Within r2SCAN with HSE06 band edges, a ruthenium atom occupying a carbon lattice site in 4H-silicon carbide (2a (0, 0, 0.19)) is found to have an ε(3+/2+) − E_v of 0.09 eV, an E_c − ε(3+/2+) of 3.05 eV, an ε(2+/+) − E_v of 0.74 eV, an E_c − ε(2+/+) of 2.40 eV, an ε(+/0) − E_v of 0.85 eV and a donor ionization energy (+/0) of 2.30 eV.